First-principles data

compound & symmetry & theory & unit-cell volume [Å³] & number of atoms in the cell & volume per atom [Å³] \\
\hline
PtMoO$_5$ (platinum molybdenum oxide) & P$\bar{1}$, no. 2 & r2SCAN+rVV10 & 795.9 & 70 & 11.37 \\